Calculated properties

Y6AlSe3S2 in C2/m / r²SCAN / absorption cross section per unit volume of a small sphere in water from 400 to 700 nm 31 μm²/μm³ / absorption cross section per unit volume of a small sphere in water from 700 to 1350 nm 11 μm²/μm³